Computed values

Y3Bi2Sb (P-3m1, no. 164) | r2SCAN+rVV10 | E above hull 1 meV per atom | cohesive energy of the solid 4.71 eV per atom | total DOS at the Fermi energy 0.12 per eV per atom | γ_bare 1.62 mJ/(mol K²) | density ρ 7.30 g/cm³ | E_form (SOC) -1.218 eV per atom
NbCo3 (Pmmn), (001) surface, 9.0 Å film | PBEsol+DMFT | Sommerfeld coefficient γ 32.704 mJ/(mol K²)
Sc2FeGa (P4/mmm, no. 123) | r²SCAN | E above hull 123 meV per atom | cohesive energy of the solid 4.23 eV per atom | total DOS at the Fermi energy 0.72 per eV per atom | γ_bare 6.80 mJ/(mol K²) | density ρ 5.05 g/cm³
amorphous Si75Ba15Al10 oxynitride with 16% N | r2SCAN+rVV10 (remark: a learned potential made the glass; the cells have voids) | vibrational entropy at 300 K 1.84 k_B per atom | phonon zero-point energy 97.8 meV per atom
V2MoRu (P4/mmm, no. 123) | PET-OMAD-S (machine-learned potential) | wavenumber of the lowest-lying optical phonon at the Brillouin zone centre (negative if imaginary) 137.2 cm-1 | linear CTE α_avg (300 K) 6.694 ppm/°C | α⊥c(300 K) 5.891 ppm/°C | linear thermal expansion coefficient parallel to the c axis at 300 K 8.301 ppm/°C | Grüneisen γ(300 K) 1.705 | heat capacity Cp at 300 K 92.16 J/(mol K)
Pr3HfAs2F7 (P6_3cm, no. 185) | a learned potential, harmonic, at constant volume, on a structure that the potential relaxed and DFT didn't | constant-volume heat capacity CV at 298 K (MLIP, harmonic approximation) 290 J/(mol K)
BaSi2 (P4332) | r²SCAN | linear CTE α_avg (300 K) 11.38 ppm/°C | Grüneisen γ(300 K) 1.314 | heat capacity Cp at 300 K 69.57 J/(mol K) | standard entropy at 298.15 K 96.09 J/(mol K) [expt.: BaSi2 (Pnma): linear thermal expansion coefficient 8.2 10⁻⁶/K (293 to 923 K)]
Ti2Pt2In (P4/mbm, no. 127), (100) face, 3.7 Å film | PBEsol+DMFT | Sommerfeld coefficient γ 29.245 mJ/(mol K²)
BaNi5Sb2 (Immm, no. 71) | r²SCAN | E above hull 237 meV per atom | cohesive energy of the solid 3.94 eV per atom | total DOS at the Fermi energy 0.88 per eV per atom | γ_bare 16.56 mJ/(mol K²) | density ρ 8.05 g/cm³ | E_form (SOC) -0.138 eV per atom
ScHf3Co2 (Pmc2_1, no. 26) | r²SCAN | E above hull 65 meV per atom | cohesive energy of the solid 5.64 eV per atom | total DOS at the Fermi energy 0.78 per eV per atom | γ_bare 11.04 mJ/(mol K²) | density ρ 10.75 g/cm³ | E_form (SOC) -0.219 eV per atom
cesium trichlorotitanate(III) (CsTiCl3) (C2/m, no. 12) | r2SCAN+U+rVV10 | constant-volume heat capacity at 50 K 48.5 J/(mol K) | constant-volume heat capacity at 100 K 85.0 J/(mol K) | constant-volume heat capacity at 200 K 111.0 J/(mol K) | constant-volume heat capacity at 298 K 118.0 J/(mol K) | constant-volume heat capacity at 600 K 123.0 J/(mol K) | constant-volume heat capacity at 1000 K 124.0 J/(mol K)
TaNb6Al (Pm-3, no. 200) | r²SCAN | E above hull 0.0 meV per atom | cohesive energy of the solid 6.40 eV per atom | total DOS at the Fermi energy 0.86 per eV per atom | γ_bare 16.24 mJ/(mol K²) | density ρ 8.88 g/cm³ | E_form (SOC) -0.136 eV per atom